Simulation summary

Q: What does PBEsol+DMFT give for Al$_4$AgCo$_2$Ir (R$\bar{3}$m, No. 166) (on the lattice of IrCo2NiAl4)?
A: The Sommerfeld coefficient γ is 18.128 mJ/(mol K²).

Q: What does PBEsol+DMFT give for V5Se4 (I4/m) (+0.75% biaxial strain in the (001) plane)?
A: The Sommerfeld coefficient γ is 24.201 mJ/(mol K²).

Q: What does PBEsol+DMFT give for Ru$_2$VTi$_3$Si$_4$ (Amm2, No. 38) (-1.5% uniaxial strain along [010])?
A: The Sommerfeld coefficient γ is 41.11 mJ/(mol K²).

Task: estimate the PBEsol+DMFT result for Ti2WMoS2Se6 (Pmm2).
Answer: Sommerfeld coefficient γ 15.80 mJ/(mol K²)